{"formula": "KCe(SO₄)₂·H₂O", "sg": "P2₁/c", "xc": "r2SCAN+U", "electric field gradient Vzz at K [×10²¹ V/m²]": -1.68, "asymmetry parameter of the electric field gradient at K": 0.23, "magnitude of CQ(K) [MHz]": 2.45, "highest pure quadrupole resonance frequency of potassium [MHz]": 1.24}
{"formula": "In(101) on Nb2O5(100) (B-type pentoxide structure)", "xc": "r2SCAN+rVV10 with HSE06 band edges", "ΦBn [eV]": 0.33}
{"formula": "Hf₃Ti₂As₃", "sg": "P6₃/mcm", "xc": "r2SCAN meta-GGA", "imaginary part of the interband dielectric function at 3 eV": 11, "imaginary part of the interband dielectric function at 5 eV": 9.8}
{"formula": "Al₂HfO₅", "sg": "Cmcm", "xc": "r2SCAN meta-GGA", "volume [Å³/atom]": 11.0}
{"formula": "Cu2HfSe3", "sg": "C2/m", "case": "Se vacancy, site 4i at 0.42 0 0.65", "xc": "r2SCAN with HSE06 band edges", "trap level Et − Ev (2+/0) [eV]": 0.52, "trap depth Ec − Et (2+/0) [eV]": 0.76}
{"formula": "Zr₂Sb", "sg": "P6̄2m", "xc": "r2SCAN meta-GGA", "Zr 4d PDOS at EF (states/eV/Zr atom)": 1.34, "Sb 5s PDOS at EF (states/eV/Sb atom)": 0.010, "Sb 5p PDOS at EF (states/eV/Sb atom)": 0.13}
{"formula": "CsKPdGe₂", "sg": "P6̄m2", "xc": "rev-vdW-DF2", "formation energy [eV per atom]": -0.04}
{"formula": "Pd3SnO6", "sg": "Cmmm", "xc": "r2SCAN meta-GGA", "O 2p electron count per atom (filled states)": 4.9, "centre of gravity of the occupied O 2p states with respect to the Fermi energy [eV]": -5.00}
{"formula": "La2Ti2O7", "sg": "C2/m", "xc": "r2SCAN meta-GGA", "me* at 19° from [101̄] [m_0]": 2.6, "me* at 2° from [101] [m_0]": 3.8, "electron effective mass me* along the b direction [m_0]": 10}
{"formula": "Ba4BiAsO8", "sg": "Cmmm", "case": "+0.75% uniaxial strain along [100]", "xc": "r2SCAN meta-GGA", "lowest zone-center optical phonon frequency (negative if imaginary) [cm-1]": 17.04}
{"formula": "Ca₂AtCl₃", "sg": "C2/m", "xc": "r2SCAN+rVV10", "At 6p electron count per atom (filled states)": 5.6, "At 6p-band center vs. VBM (occupied states) [eV]": -1.08, "Cl 3p electron count per atom (filled states)": 5.8, "Cl 3p-band center vs. VBM (occupied states) [eV]": -3.08}
{"formula": "Mg₃BN₃ (magnesium boronitride)", "sg": "P6₃/mmc", "xc": "r2SCAN+rVV10", "modulus of elasticity in shear [GPa]": 40, "Young's modulus of elasticity [GPa]": 108}
{"formula": "Y₂TiAu₃Al₄", "sg": "P4̄m2", "xc": "r2SCAN meta-GGA", "Y 4d PDOS at EF (states/eV/Y atom)": 0.55, "Ti 3d PDOS at EF (states/eV/Ti atom)": 1.49, "Au 5d PDOS at EF (states/eV/Au atom)": 0.091, "Al 3p PDOS at EF (states/eV/Al atom)": 0.30}
{"formula": "Cs₂I₄O₁₁", "sg": "P2₁/c", "xc": "r2SCAN + spin-orbit coupling", "SOC-induced valence-band spin splitting [meV]": 0.00, "coefficient α of the SOC-induced valence-band spin splitting [eV Å]": 0.00, "conduction-electron spin splitting [meV]": 0.00, "spin-splitting parameter α of the conduction band [eV Å]": 0.00}
{"formula": "GeS (germanium(II) sulfide)", "sg": "P2₁/m", "case": "300 K", "lab value": "GeS (Pnma): thermal conductivity 2 W/(m K) (single crystal, 298 K, approximate)", "xc": "r2SCAN+rVV10", "lattice thermal conductivity [W m-1 K-1]": 4.4, "isotopically pure lattice thermal conductivity [W m-1 K-1]": 4.4, "lattice thermal conductivity at a crystallite size of 100 nm [W m-1 K-1]": 3.2, "thermal diffusivity α (lattice only) [mm²/s]": 2.5, "volumetric heat capacity at constant volume [MJ/(m³ K)]": 1.78, "anharmonic phonon linewidth as a percentage of phonon frequency (weighted by heat capacity)": 3.0}
{"formula": "Rb₄La₃YS₈", "sg": "R3̄m", "xc": "r2SCAN+rVV10", "average Bader volume of Rb [Å³]": 28.2, "average Bader volume of La [Å³]": 21.4, "average Bader volume of Y [Å³]": 15.1, "average Bader volume of S [Å³]": 35.0}